NbF5 (niobium(V) fluoride) [C2/m]; DFT (PBEsol) (remark: it relaxed far from the starting structure); volume of the conventional unit cell: 896.2 Å³; number of atoms in the cell: 48; volume per atom: 18.67 Å³
barium strontium antimonide BaSrSb6 [P4/mmm]; DFT (PBE); unit cell volume: 244.9 Å³; number of formula units Z: 1
Ge7Sn3 [Imm2]; DFT (PBEsol); cell volume V: 524.5 Å³; number of formula units Z: 2
Sc4Zr3O12 (scandium zirconate) [P-1]; r2SCAN meta-GGA; volume of the conventional unit cell (Z = 2): 446.1 Å³
PbSiGe2 [P-4m2]; DFT (PBE); volume of the conventional unit cell (4 atoms): 108.2 Å³
rock-salt sodium bromide [Fm-3m]; DFT (PBEsol); volume of the conventional unit cell: 208.6 Å³; number of formula units Z: 4
MgHfSi2O7 [C2]; r2SCAN+D3(BJ); unit cell volume (Z = 2): 249.3 Å³; volume per atom: 11.33 Å³
Na21Sr2O(CN2)11(NH2) [Cm]; r2SCAN+rVV10; cell volume V (120 atoms): 1554 Å³; volume per atom: 12.95 Å³